Calculated properties

Hf4TcZn3 [P4/mmm, tetragonal] by ab initio molecular dynamics (r²SCAN, at a learned potential's melting point) → AIMD crystal volume at the calculated melting temperature 18.56 Å^3/atom